Calculations on Tl<sub>4</sub>TeCl<sub>2</sub> (#122) with r²SCAN+rVV10 yield a unit cell volume (28 atoms) of 884.0 Å³. With DFT-PBEsol, we obtain for CaTiO3 (R-3) a conventional cell volume (hexagonal axes, 30 atoms) of 359.5 Å³. With DFT (r2SCAN), we obtain for Au<sub>3</sub>Pd (#139) a volume of the unit cell (Z = 2) of 134.5 Å³. Calculations on Sn<sub>2</sub>La<sub>2</sub>ZnMg (#71) with DFT (r2SCAN) yield a volume of the unit cell of 331.9 Å³ and a number of formula units Z of 2. Calculations on C<sub>4</sub>N<sub>3</sub>Cl<sub>3</sub>O<sub>2</sub> (#25) with DFT (r2SCAN) yield a unit cell volume of 241.9 Å³ and a number of formula units Z of 1. With DFT (r2SCAN), we obtain for V<sub>2</sub>TaC (#129) a unit-cell volume of 100.7 Å³ and a number of atoms in the cell of 8. Calculations on InCu<sub>2</sub>RhSc<sub>4</sub> (#166) with PET-OMat-S (machine-learned potential) yield a unit-cell volume (hexagonal axes, Z = 3) of 445.0 Å³. With DFT-PBE, we obtain for GaIn<sub>2</sub>YO<sub>6</sub> (#146) a volume of the conventional unit cell (hexagonal axes) of 381.0 Å³ and a number of atoms in the cell of 30. With optPBE-vdW, we obtain for Sr<sub>3</sub>SeTe<sub>2</sub> (#71) a unit-cell volume of 429.8 Å³ and a number of atoms in the cell of 12. Calculations on AgBaP (#194) with DFT-PBEsol yield a volume of the conventional unit cell of 150.1 Å³ and a number of formula units Z of 2. Calculations on hexagonal close-packed lead with optB88-vdW yield a conventional cell volume of 65.17 Å³, a number of atoms in the cell of 2 and a volume per atom of 32.59 Å³. With r²SCAN+U, we obtain for V<sub>2</sub>Ti<sub>5</sub>O<sub>13</sub> (#2) a volume of the unit cell of 418.8 Å³ and a number of atoms in the cell of 40. With PET-OMat-S (machine-learned potential), we obtain for PtMn<sub>5</sub> (#65) a unit cell volume (Z = 2) of 154.2 Å³ and a volume per atom of 12.85 Å³. With DFT-PBEsol, we obtain for CdNi2Ga (P4/mmm) a unit cell volume of 52.58 Å³ and a number of formula units Z of 1. With SevenNet-l3i5 (machine-learned potential), we obtain for CaRuPtSi2 (I-4m2) a volume of the unit cell (10 atoms) of 172.6 Å³. Calculations on HfAu<sub>2</sub>SSe<sub>2</sub> (#12) with OFR2 yield a unit-cell volume (Z = 4) of 539.5 Å³. Calculations on L12 PtFe<sub>3</sub> with DFT (r2SCAN) yield a unit cell volume (Z = 1) of 52.54 Å³. Calculations on Pt<sub>2</sub>La<sub>4</sub>Si<sub>5</sub>Ge (#42) with PET-OMat-S (machine-learned potential) yield a volume of the conventional unit cell (48 atoms) of 1071 Å³. With BEEF-vdW, we obtain for aluminum monoxide (#139) a volume of the unit cell of 105.0 Å³ and a number of formula units Z of 4. Calculations on Al<sub>2</sub>PtZn<sub>2</sub>IrMn<sub>2</sub> (#115) with DFT (r2SCAN) yield a volume of the conventional unit cell (Z = 1) of 112.8 Å³. Calculations on BiSbN2Cl2 (Cmmm) with DFT-PBE yield a unit cell volume of 242.8 Å³ and a number of formula units Z of 2. With DFT (r2SCAN), we obtain for wurtz-stannite copper zinc silicon sulfide a unit cell volume (Z = 2) of 286.6 Å³. Calculations on CaBa (#194) with r²SCAN+SOC yield a volume of the unit cell (4 atoms) of 210.8 Å³. With DFT (r2SCAN), we obtain for magnesium silicon nitride (#156) a unit cell volume of 43.23 Å³ and a number of formula units Z of 1.